First-principles data

Within r2SCAN, Al₃AuHf₄ (Pmm2) is found to have an absorption of a small sphere in water (400 to 700 nm) of 16 μm²/μm³ and an absorption of a small sphere in water (700 to 1350 nm) of 6.6 μm²/μm³. Ge₄La₂RhRu₃ (P4̄m2) was studied in r2SCAN, where its absorption of a small sphere in water (400 to 700 nm) equals 16 μm²/μm³ and its absorption of a small sphere in water (700 to 1350 nm) equals 6.9 μm²/μm³. Within r2SCAN, Bi₄Pd₁₅Zn (P4/mmm) is found to have an absorption of a small sphere in water (400 to 700 nm) of 12 μm²/μm³ and an absorption of a small sphere in water (700 to 1350 nm) of 3.3 μm²/μm³. Within r2SCAN, Al₃PtSc₄ (P4/mmm) is found to have an absorption of a small sphere in water (400 to 700 nm) of 16 μm²/μm³ and an absorption of a small sphere in water (700 to 1350 nm) of 4.0 μm²/μm³. Pt₂Y₂Zr (P4/mbm) was studied in r2SCAN, where its absorption of a small sphere in water (400 to 700 nm) equals 19 μm²/μm³ and its absorption of a small sphere in water (700 to 1350 nm) equals 5.5 μm²/μm³. Within r2SCAN, CeS (Fm-3m) is found to have an absorption of a small sphere in water (400 to 700 nm) of 47 μm²/μm³ and an absorption of a small sphere in water (700 to 1350 nm) of 12 μm²/μm³. Within r2SCAN, CoHf₃Pd₂Zn₃ (P6̄2m) is found to have an absorption of a small sphere in water (400 to 700 nm) of 12 μm²/μm³ and an absorption of a small sphere in water (700 to 1350 nm) of 3.8 μm²/μm³. Within r2SCAN, SrCuIn (C2/m) is found to have an absorption of a small sphere in water (400 to 700 nm) of 31 μm²/μm³ and an absorption of a small sphere in water (700 to 1350 nm) of 5.1 μm²/μm³. PtYZn₂ (Cmcm) was studied in r2SCAN, where its absorption of a small sphere in water (400 to 700 nm) equals 21 μm²/μm³ and its absorption of a small sphere in water (700 to 1350 nm) equals 4.8 μm²/μm³. Within r2SCAN, Al₂MgRh₄Y (P4/mmm) is found to have an absorption of a small sphere in water (400 to 700 nm) of 17 μm²/μm³ and an absorption of a small sphere in water (700 to 1350 nm) of 5.3 μm²/μm³. Within r2SCAN, Ag₄BiP₁₀ (R3m) is found to have an absorption of a small sphere in water (400 to 700 nm) of 7.9 μm²/μm³ and an absorption of a small sphere in water (700 to 1350 nm) of 4.4 μm²/μm³. Within r2SCAN, CaPt₅ (P6/mmm) is found to have an absorption of a small sphere in water (400 to 700 nm) of 16 μm²/μm³ and an absorption of a small sphere in water (700 to 1350 nm) of 3.7 μm²/μm³. Within r2SCAN, Cu₂Mg Laves phase is found to have an absorption of a small sphere in water (400 to 700 nm) of 24 μm²/μm³ and an absorption of a small sphere in water (700 to 1350 nm) of 1.8 μm²/μm³. Within r2SCAN, EuGdMg2 (P4/mmm) is found to have an absorption of a small sphere in water (400 to 700 nm) of 22 μm²/μm³ and an absorption of a small sphere in water (700 to 1350 nm) of 7.8 μm²/μm³. Within r2SCAN, Sr3Pd3Zn2 (Cmcm) is found to have an absorption of a small sphere in water (400 to 700 nm) of 27 μm²/μm³ and an absorption of a small sphere in water (700 to 1350 nm) of 6.7 μm²/μm³. Al₃Ti₂ (P4/m) was studied in r2SCAN, where its absorption of a small sphere in water (400 to 700 nm) equals 15 μm²/μm³ and its absorption of a small sphere in water (700 to 1350 nm) equals 5.2 μm²/μm³. Ag₂GaMg₄ (R3̄m) was studied in r2SCAN, where its absorption of a small sphere in water (400 to 700 nm) equals 11 μm²/μm³ and its absorption of a small sphere in water (700 to 1350 nm) equals 3.1 μm²/μm³. VCr2B6 (P6/mmm) was studied in r2SCAN, where its absorption of a small sphere in water (400 to 700 nm) equals 16 μm²/μm³ and its absorption of a small sphere in water (700 to 1350 nm) equals 4.2 μm²/μm³. LaAs2 (I41/amd) was studied in r2SCAN, where its absorption of a small sphere in water (400 to 700 nm) equals 16 μm²/μm³ and its absorption of a small sphere in water (700 to 1350 nm) equals 5.2 μm²/μm³. Within r2SCAN, Si₅Sr₄Zn₃ (P6̄m2) is found to have an absorption of a small sphere in water (400 to 700 nm) of 16 μm²/μm³ and an absorption of a small sphere in water (700 to 1350 nm) of 6.4 μm²/μm³. Al₂Ge₂Nd (P3̄m1) was studied in r2SCAN, where its absorption of a small sphere in water (400 to 700 nm) equals 11 μm²/μm³ and its absorption of a small sphere in water (700 to 1350 nm) equals 7.5 μm²/μm³. Cu₃PdZn (C2/m) was studied in r2SCAN, where its absorption of a small sphere in water (400 to 700 nm) equals 26 μm²/μm³ and its absorption of a small sphere in water (700 to 1350 nm) equals 2.8 μm²/μm³. Within r2SCAN+rVV10, Y5CuTe4 (I4/m) is found to have an absorption of a small sphere in water (400 to 700 nm) of 17 μm²/μm³ and an absorption of a small sphere in water (700 to 1350 nm) of 11 μm²/μm³. EuZn2As2 (P-3m1) was studied in r2SCAN, where its absorption of a small sphere in water (400 to 700 nm) equals 6.2 μm²/μm³ and its absorption of a small sphere in water (700 to 1350 nm) equals 2.4 μm²/μm³. Within r2SCAN, AgAl₂Pd (P4/mmm) is found to have an absorption of a small sphere in water (400 to 700 nm) of 16 μm²/μm³ and an absorption of a small sphere in water (700 to 1350 nm) of 6.9 μm²/μm³. Within r2SCAN, Nb5Cu (P4/mmm) is found to have an absorption of a small sphere in water (400 to 700 nm) of 13 μm²/μm³ and an absorption of a small sphere in water (700 to 1350 nm) of 3.4 μm²/μm³. Au₃Ca₂Sb (Pmm2) was studied in r2SCAN, where its absorption of a small sphere in water (400 to 700 nm) equals 20 μm²/μm³ and its absorption of a small sphere in water (700 to 1350 nm) equals 9.0 μm²/μm³. Within r2SCAN, CaPPt (P2₁3) is found to have an absorption of a small sphere in water (400 to 700 nm) of 15 μm²/μm³ and an absorption of a small sphere in water (700 to 1350 nm) of 7.9 μm²/μm³. Within r2SCAN, DyMgSn (I4/mmm) is found to have an absorption of a small sphere in water (400 to 700 nm) of 14 μm²/μm³ and an absorption of a small sphere in water (700 to 1350 nm) of 7.1 μm²/μm³. CoPd₆Zn (P4/mmm) was studied in r2SCAN, where its absorption of a small sphere in water (400 to 700 nm) equals 15 μm²/μm³ and its absorption of a small sphere in water (700 to 1350 nm) equals 3.5 μm²/μm³. Au₂Cu₂Si (Fmm2) was studied in r2SCAN, where its absorption of a small sphere in water (400 to 700 nm) equals 12 μm²/μm³ and its absorption of a small sphere in water (700 to 1350 nm) equals 3.6 μm²/μm³. AgAu₅Zn (P4/mmm) was studied in r2SCAN, where its absorption of a small sphere in water (400 to 700 nm) equals 32 μm²/μm³ and its absorption of a small sphere in water (700 to 1350 nm) equals 1.2 μm²/μm³.